DFT results

Within r2SCAN+rVV10, Ga3SbSeS2 [Cm] is found to have a magnetic moment of 0.00 μB/formula unit.